According to DFT-PBEsol, CdAlNO (space group Pmc21) has a volume of the conventional unit cell (Z = 2) of 101.6 Å³ and a volume per atom of 12.71 Å³.